DFT results

We ran PBEsol on MnCo3B4 (No. 6) and found that its unit cell volume (8 atoms) is 61.27 Å³. When Cu2Sb-type MnAlGe (No. 129) is calculated with PET-OMat-S (machine-learned potential), the volume of the unit cell (Z = 2) is 89.17 Å³. When Mg2InB2 (No. 166) is calculated with r2SCAN, the unit cell volume (hexagonal axes, Z = 3) is 216.8 Å³. We ran r2SCAN on Mg2ZnGa (No. 38) and found that its volume of the unit cell (Z = 2) is 147.3 Å³. When CsLiZrF6 (No. 149) is calculated with HSE06, the unit cell volume (9 atoms) is 171.1 Å³. We ran PET-OMat-S (machine-learned potential) on AuCu3-type YSn3 (Pm-3m) and found that its cell volume (4 atoms) is 105.5 Å³. When Ba4Fe4O11 (No. 38) is calculated with r2SCAN, the cell volume is 502.4 Å³ and the number of formula units Z is 2. When Pd3AlPb2Br2 (No. 44) is calculated with rev-vdW-DF2, the cell volume is 390.3 Å³, the number of atoms in the cell is 16 and the volume per atom is 24.39 Å³. When D022 NbAl3 is calculated with PET-OMat-S (machine-learned potential), the cell volume V is 128.2 Å³ and the number of formula units Z is 2. When Rb4Nb4SbO6(B2O5)3(BO3) (No. 1) is calculated with r2SCAN, the volume of the unit cell is 572.0 Å³, the number of formula units Z is 1 and the volume per atom is 14.30 Å³. We ran PBE on CsNi4H2Se2 (No. 65) and found that its cell volume V is 274.1 Å³ and its number of formula units Z is 2. When BaNi2P2 (No. 139) is calculated with PET-OMAD-S (machine-learned potential), the unit cell volume is 177.6 Å³ and the number of atoms in the cell is 10.